Computed values

According to r2SCAN+rVV10, C₂₂H₂₄N₄O₄Zn (space group P-1) has a formation enthalpy of -0.2 eV atom⁻¹.

According to r2SCAN+U, Sc₃MoO₆ (space group R-3) has a formation enthalpy of -3.4 eV atom⁻¹.

At the r2SCAN+U level, BiFe(SeO₃)₃ (space group P2₁2₁2₁) shows a formation enthalpy of -1.2 eV atom⁻¹.

According to r²SCAN, YMgZn10 (space group Pmmm) has a formation enthalpy of -0.2 eV atom⁻¹.

According to r2SCAN+rVV10, Rb₃KTl₂Cl₆ (space group C2/m) has a formation enthalpy of -1.9 eV atom⁻¹.

At the RPA@r2SCAN level, V₂Mo₃ (space group R-3m) shows a formation enthalpy of -0.1 eV atom⁻¹.

At the GGA-PBEsol level, YPd₂Ga (space group Fm-3m) shows a formation enthalpy of -0.8 eV atom⁻¹.

At the r2SCAN+U level, Na₂YMoF₈ (space group P2/m) shows a formation enthalpy of -3.4 eV atom⁻¹.

At the r²SCAN level, LaHfNbO₅ (space group P4₂/m) shows a formation enthalpy of -3.1 eV atom⁻¹.

At the r²SCAN level, Ti₇B₃ (space group P2₁/m) shows a formation enthalpy of -0.5 eV atom⁻¹.

According to r2SCAN+rVV10, C₁₃H₁₀ClNO (space group P-1) has a formation enthalpy of -0.1 eV atom⁻¹.

At the r²SCAN level, La₃Mg₇Rh₄ (space group C2/m) shows a formation enthalpy of -0.5 eV atom⁻¹.